- CsSmMgCl<sub>6</sub> (space group P312): r2SCAN+rVV10 volume of the conventional unit cell (9 atoms) 303.1 Å³, volume per atom 33.68 Å³